DFT results

With DFT-r2SCAN, we obtain for RuSbO4 in P21/c, no. 14 an elastic constant (C11) of 327 GPa, an elastic constant (C12) of 188 GPa, an elastic constant (C13) of 166 GPa, an elastic constant (C22) of 285 GPa, an elastic constant (C23) of 170 GPa and an elastic constant (C33) of 418 GPa.
Calculations on Rb2LiVO4 in Cmc21 with DFT-r2SCAN yield an electron density of states mass of 10 m_e, an effective density of conduction states at 300 K of 8.2e+20 per cm³, a distance to the next conduction band of 0.02 eV, a hole mass of 5.5 m_e, a hole density of states mass of 6.6 m_e and an effective density of valence states at 300 K of 4.2e+20 per cm³.